Computed values

tetragonal ordered Sc₀.₅In₀.₅N (P4̄m2, No. 115); PBEsol on HSE06 bands + spin-orbit coupling; in-plane (ab) hole mobility at 300 K 41.51 cm²/(V s); μ_h along c at 300 K 51.55 cm²/(V s); 300 K mobility of holes in the loading direction 51.55 cm²/(V s); mean transverse hole mobility μ_h (⊥ loading axis, T = 300 K) 41.51 cm²/(V s)
hexagonal Sr₂Sn₃O₈ (P6₃mc, No. 186); DFT-r2SCAN; F_vib(50 K) 61 meV per atom; F_vib(100 K) 59 meV per atom; F_vib(200 K) 49 meV per atom; F_vib(298 K) 31 meV per atom; F_vib(600 K) -61 meV per atom; F_vib(1000 K) -239 meV per atom